First-principles data

Crystal	Symmetry	Case	Method	Remark	Result
Y4Ti3GeO14	R-3m	Ti-on-Ge antisite defect	r2SCAN with HSE06 band edges	further charges may be stable	unpaired electrons (charge +3) 1; unpaired electrons (charge 0) 0.00
Sm2Ti2O5S2	I4/mmm	N-on-S substitution	r2SCAN with HSE06 band edges	further charges may be stable	unpaired electrons (charge 0) 1; unpaired electrons (charge -1) 0.00
wurtzite InP	P63mc	O on P's site	r2SCAN+rVV10 with HSE06 band edges	-	unpaired electrons (charge +1) 0.00; unpaired electrons (charge 0) 1; unpaired electrons (charge -1) 0.00
chalcopyrite MgSiAs2	-	As-on-Si antisite defect	r2SCAN with HSE06 band edges	-	unpaired electrons (charge +1) 0.00; unpaired electrons (charge 0) 1; unpaired electrons (charge -1) 0.00
rhombohedral SbI3	R-3	Cr-on-Sb substitution	r2SCAN+rVV10 with HSE06 band edges	-	unpaired electrons (charge 0) 3; unpaired electrons (charge -1) 4
monoclinic HfMo2O8	C2/c	interstitial Mo	r2SCAN with HSE06 band edges	-	unpaired electrons (charge +6) 0.00; unpaired electrons (charge +5) 1
RbNbO3	P4mm	Mo-on-Nb substitution	r2SCAN with HSE06 band edges	further charges may be stable	unpaired electrons (charge +1) 0.00; unpaired electrons (charge 0) 1
AlWO4	C2/m	H interstitial	r2SCAN with HSE06 band edges	further charges may be stable	unpaired electrons (charge +1) 0.00; unpaired electrons (charge 0) 1
γ-Ca2GeO4	-	N-on-O substitution, direct coordinates 0.41 0.25 0.26, Wyckoff symbol 4c	r2SCAN with HSE06 band edges	-	unpaired electrons (charge +3) 2; unpaired electrons (charge +2) 1; unpaired electrons (charge 0) 1; unpaired electrons (charge -1) 0.00
Cu2BeSnSe4	I-4	Sn-on-Cu antisite defect, direct coordinates 0 0.5 0.25, Wyckoff symbol 2c	r2SCAN with HSE06 band edges	further charges may be stable	unpaired electrons (charge +3) 0.00; unpaired electrons (charge +2) 1; unpaired electrons (charge +1) 0.00
BaHf2O5	C2/m	Mn-on-Hf substitution, 4i site at (0.46, 0, 0.29)	r2SCAN with HSE06 band edges	further charges may be stable	unpaired electrons (charge +2) 1; unpaired electrons (charge 0) 3; unpaired electrons (charge -1) 4; unpaired electrons (charge -2) 5
AgMg2InS4	I-42m	Ce-on-Ag substitution	r2SCAN with HSE06 band edges	further charges may be stable	unpaired electrons (charge +2) 1; unpaired electrons (charge +1) 2
SrCa2P2	P-3m1	Sr vacancy	r2SCAN+rVV10 with HSE06 band edges	further charges may be stable	unpaired electrons (charge -1) 1; unpaired electrons (charge -2) 0.00
Mg2Ti3O8	P63mc	Cl on O's site, site 6c at 0.16 0.84 0.27	r2SCAN with HSE06 band edges	further charges may be stable	unpaired electrons (charge +1) 0.00; unpaired electrons (charge 0) 1
alumotantite (AlTaO4)	-	Cl-on-O substitution, 8d site (0.23, 0.19, 0.08)	r2SCAN with HSE06 band edges	further charges may be stable	unpaired electrons (charge +1) 0.00; unpaired electrons (charge 0) 1
Zn2SnSiN4	Pmn21	N vacancy, site 2a at 0 0.68 0.33	r2SCAN with HSE06 band edges	-	unpaired electrons (charge +2) 1; unpaired electrons (charge +1) 0.00